PbSn2Se3 (P21/m) was studied in PET-OMat-S (machine-learned potential), where its conventional cell volume (12 atoms) equals 344.0 Å³ and its volume per atom equals 28.67 Å³.